First-principles data

Task: estimate the r2SCAN meta-GGA result for a (10-14)-oriented surface of ZrScGeTe (R3m).
Answer: surface energy 0.71 J m⁻²

Q: What does r2SCAN+rVV10 give for ordered Sb2Se1.5S1.5 (Pmc21)?
A: The square root of the per-axis mean-square displacement (MSD) of Sb at 298 K is 0.131 Å, the square root of the per-axis mean-square displacement (MSD) of Se at 298 K is 0.114 Å and the square root of the per-axis mean-square displacement (MSD) of S at 298 K is 0.118 Å.

Task: estimate the r2SCAN meta-GGA result for BaNbO2(AsO4) (P21/c).
Answer: Nb NQCC (absolute value) 109 MHz, Nb NQR frequency ν_NQR (highest line) 17.9 MHz, Vzz at the As nucleus -7.58 ×10²¹ V/m², electric field gradient asymmetry η at the arsenic nucleus 0.51, As NQCC (absolute value) 57.0 MHz and As NQR frequency ν_NQR (highest line) 29.7 MHz

Task: estimate the HSE06 + spin-orbit coupling result for mobile electrons in Zn3BeTe4 (zinc beryllium telluride) (P-43m).
Answer: thermopower at 600 K for a doping level of 1e+18 cm⁻³ -609 μV/K, thermopower at 600 K for a doping level of 1e+19 cm⁻³ -413 μV/K, thermopower at 600 K for a doping level of 1e+20 cm⁻³ -232 μV/K and thermopower at 600 K for a doping level of 1e+21 cm⁻³ -103 μV/K

Q: What does r2SCAN meta-GGA give for intermetallic Sr2PtZn6 (P-3m1)?
A: The average Bader volume of Sr is 18.4 Å3, the average Bader volume of Pt is 27.9 Å3 and the average Bader volume of Zn is 18.6 Å3.

Q: What does r2SCAN+rVV10 give for Ni6SnSb (nickel tin antimonide) (P-6m2)?
A: The density of states N(E) averaged over approximately EF ± 0.4 eV is 0.742 states/eV per atom.

Task: estimate the strained cells' stresses (r2SCAN) result for Rb2SiAs2 (Ibam).
Answer: longitudinal elastic modulus (AMSET input) 35 GPa

Q: What does r2SCAN+rVV10 with HSE06 band edges give for Pb2ZrTiO6(110) [perovskite (100)] with a KMgF3(100) overlayer?
A: The valence band offset Ev(KMgF3) − Ev(Pb2ZrTiO6) is -3.75 eV.

Task: estimate the r2SCAN meta-GGA result for Ca2Pt6ZnB (calcium platinum zinc boride) (R-3m).
Answer: ρλ along the worst axis 24.8 ×10⁻¹⁶ Ω m²

Task: estimate the r2SCAN meta-GGA result for HoNi4P2 (holmium nickel phosphide) (P42/mnm).
Answer: reflectivity at 450 nm 40 %, reflectivity at 550 nm 48 %, reflectivity at 633 nm 53 % and reflectivity at 650 nm 54 %

Task: estimate the r2SCAN meta-GGA result for InZr4N3 (indium zirconium nitride) (P63/mmc).
Answer: modulus of elasticity in shear 113 GPa and tensile modulus 281 GPa

Q: What does r2SCAN+U give for TlFe2SnO6 (thallium iron tin oxide) (P1)?
A: The 6s-projected local density of states at the Fermi level per eV per thallium atom is 0.005, the 6p-projected local density of states at the Fermi level per eV per thallium atom is 0.001, the 3d-projected local density of states at the Fermi level per eV per iron atom is 0.21, the 5s-projected local density of states at the Fermi level per eV per tin atom is 0.002, the 5p-projected local density of states at the Fermi level per eV per tin atom is 0.001 and the 2p-projected local density of states at the Fermi level per eV per oxygen atom is 0.008.

Q: What does r2SCAN+rVV10 give for C16H4AgCl4N8 (I41/a)?
A: The n(Ag 4d) per atom summed over filled states is 9.7, the occupied Ag 4d band center relative to the Fermi level is -2.04 eV, the n(C 2p) per atom summed over filled states is 2.3, the occupied C 2p band center relative to the Fermi level is -5.88 eV, the n(N 2p) per atom summed over filled states is 3.5 and the occupied N 2p band center relative to the Fermi level is -4.26 eV.

Task: estimate the r2SCAN meta-GGA result for intermetallic LaMgAl (P63mc).
Answer: reflectance dip wavelength 650 nm and R at the reflectance dip 51 %

Task: estimate the HSE06 hybrid DFT result for La7Cu16InO32 (lanthanum copper indium oxide) (P2).
Answer: V/N 11.8 Å³ per atom

Task: estimate the r2SCAN meta-GGA result for SmCuW2O8 (samarium copper tungsten oxide) (P-1) (remark: 4f levels left out).
Answer: energy above the ground-state hull 20 meV atom⁻¹, volumetric mass density 7.58 g/cm^3 and formation energy per atom including spin-orbit coupling -2.433 eV/atom